DFT results

crystal & space group & method & remark & result & lab value \\
\hline
SrCu2CoOSe2 & C2 & DFT-r2SCAN & - & largest atom-resolved magnetic moment 2.37 μ_B; saturation magnetic polarisation J$_{s}$ 0.00 T; energy advantage of parallel spin alignment over the best alternative arrangement -109 meV per magnetic atom & - \\
EuPt$_{4}$Ge$_{2}$ & Cmmm & DFT-r2SCAN & - & largest atom-resolved magnetic moment 6.76 μ_B; saturation magnetic polarisation J$_{s}$ 0.67 T; magnitude of the spin polarization at the Fermi level 30 %; energy advantage of parallel spin alignment over the best alternative arrangement 4 meV per magnetic atom & - \\
RaBaFeTeO$_{6}$ & I$\bar{4}$m2 & r²SCAN+U & - & largest atom-resolved magnetic moment 3.41 μ_B; saturation magnetic polarisation J$_{s}$ 0.00 T; energy advantage of parallel spin alignment over the best alternative arrangement -23 meV per magnetic atom & - \\
MnIr$_{5}$Zn$_{3}$Sn & R3m & DFT-r2SCAN & - & largest atom-resolved magnetic moment 3.63 μ_B; saturation magnetic polarisation J$_{s}$ 0.32 T; magnitude of the spin polarization at the Fermi level 36 %; energy advantage of parallel spin alignment over the best alternative arrangement 8 meV per magnetic atom & - \\
LiCoBO$_{3}$ & P$\bar{1}$ & DFT-r2SCAN & - & largest atom-resolved magnetic moment 2.46 μ_B; saturation magnetic polarisation J$_{s}$ 0.00 T; energy advantage of parallel spin alignment over the best alternative arrangement -5 meV per magnetic atom & - \\
Li$_{4}$RuO$_{4}$ & C2/m & DFT-r2SCAN & - & largest atom-resolved magnetic moment 1.15 μ_B; saturation magnetic polarisation J$_{s}$ 0.00 T; energy advantage of parallel spin alignment over the best alternative arrangement -25 meV per magnetic atom & - \\
ThTc2Ge2 & I4/mmm & DFT-r2SCAN & the magnetic order is undecided & largest atom-resolved magnetic moment 0.32 μ_B; saturation magnetic polarisation J$_{s}$ 0.00 T; magnitude of the spin polarization at the Fermi level 0.0 %; energy advantage of parallel spin alignment over the best alternative arrangement -2 meV per magnetic atom & - \\
MnCrOCl$_{5}$ & P1 & r²SCAN+rVV10 & - & largest atom-resolved magnetic moment 2.26 μ_B; saturation magnetic polarisation J$_{s}$ 0.00 T; energy advantage of parallel spin alignment over the best alternative arrangement -17.7 meV per magnetic atom & - \\
Cs$_{3}$Co$_{2}$O$_{5}$ & Pm & r²SCAN+U & the magnetic order is undecided & largest atom-resolved magnetic moment 2.89 μ_B; saturation magnetic polarisation J$_{s}$ 0.06 T; energy advantage of parallel spin alignment over the best alternative arrangement -260.7 meV per magnetic atom & - \\
TiNiSi & P-62m & DFT-r2SCAN & the magnetic order is undecided & largest atom-resolved magnetic moment 0.07 μ_B; saturation magnetic polarisation J$_{s}$ 0.05 T; magnitude of the spin polarization at the Fermi level 19 %; energy advantage of parallel spin alignment over the best alternative arrangement 1 meV per magnetic atom & - \\
Li$_{5}$Ba$_{3}$Zn$_{4}$ & P3m1 & DFT-r2SCAN & - & largest atom-resolved magnetic moment 0.16 μ_B; saturation magnetic polarisation J$_{s}$ 0.00 T; magnitude of the spin polarization at the Fermi level 23 % & - \\
Rb$_{2}$VBr$_{4}$Cl$_{2}$ & I4/mmm & r²SCAN+rVV10 & - & largest atom-resolved magnetic moment 0.94 μ_B; saturation magnetic polarisation J$_{s}$ 0.00 T; energy advantage of parallel spin alignment over the best alternative arrangement -1 meV per magnetic atom & - \\
LiMn$_{2}$F$_{6}$ & Cmmm & r²SCAN+U & - & largest atom-resolved magnetic moment 4.02 μ_B; saturation magnetic polarisation J$_{s}$ 1.01 T; magnitude of the spin polarization at the Fermi level 100 %; energy advantage of parallel spin alignment over the best alternative arrangement 8 meV per magnetic atom & - \\
LuCrO3 & R-3 & r²SCAN+U & - & largest atom-resolved magnetic moment 2.48 μ_B; saturation magnetic polarisation J$_{s}$ 0.00 T; energy advantage of parallel spin alignment over the best alternative arrangement -1 meV per magnetic atom & LuCrO3 (Pnma): ordered moment 2.51 μB (for Cr, 4.2 K) \\
RbFeBeAs$_{2}$ & Cmme & r²SCAN+rVV10 & - & largest atom-resolved magnetic moment 3.01 μ_B; energy advantage of parallel spin alignment over the best alternative arrangement -335 meV per magnetic atom & - \\
Na$_{3}$Fe$_{6}$O$_{10}$ & Pna2$_{1}$ & r²SCAN+U & - & largest atom-resolved magnetic moment 3.73 μ_B & - \\